Compound & Space group & System & Method & Result \\
\hline
Hf3SnO8 (hafnium tin oxide) & No. 3 & vanadium-for-Hf substitution (site 1 of 3), sublattice concentration 1/6 & GW (G₀W₀@r2SCAN) & computed gap between filled and empty levels 2.076 eV \\
ruthenium triiodide (RuI3) & - & nanosheet & HSE06 hybrid DFT & computed gap between filled and empty levels 1.046 eV; largest spin moment on one atom 0.847 μB \\
SnZn2SiO6 & No. 5 & Bi_Sn, sublattice concentration 1/4 & SCAN0 & computed gap between filled and empty levels 2.287 eV; net spin moment of the cell 1 μB; largest spin moment on one atom 0.248 μB \\
LiTaRuSi (lithium tantalum ruthenium silicide) & No. 216 & neutral V_Si, 32-site supercell & HSE06 hybrid DFT & computed gap between filled and empty levels 0.000 eV \\
zirconium pyrovanadate (ZrV2O7) & No. 205 & Ir_V, sublattice concentration 1/8 & DD-PBE0 & computed gap between filled and empty levels 2.913 eV \\
Cd2OSe & No. 62 & Te_Se, dopant: Te, 25% & HSE06 hybrid DFT & computed gap between filled and empty levels 0.000 eV \\
Ga3In5Se5S3 & No. 156 & Sb_S (site 1 of 3), sublattice concentration 1/9 & optPBE-vdW & computed gap between filled and empty levels 0.000 eV \\
Ga3In2PSb4 & No. 8 & Se_Sb (next to 1 Ga and 3 In), sublattice concentration 1/12 & HSE06 hybrid DFT & computed gap between filled and empty levels 0.000 eV \\